trigonal Al2PAs (space group P3m1, trigonal); PBEsol on HSE06 bands + spin-orbit coupling; in-plane (ab) hole mobility at 300 K 312.6 cm²/(V s); μ_h along c at 300 K 87.23 cm²/(V s); average hole mobility in the strained plane at 300 K 312.6 cm²/(V s); hole mobility μ_⊥ at 300 K (perpendicular to the strain plane) 87.23 cm²/(V s)
trigonal Al2InN3 (space group P3m1, trigonal); PBEsol on HSE06 bands + spin-orbit coupling; in-plane (ab) hole mobility at 300 K 39.11 cm²/(V s); μ_h along c at 300 K 0.623 cm²/(V s); average hole mobility in the strained plane at 300 K 39.11 cm²/(V s); hole mobility μ_⊥ at 300 K (perpendicular to the strain plane) 0.623 cm²/(V s)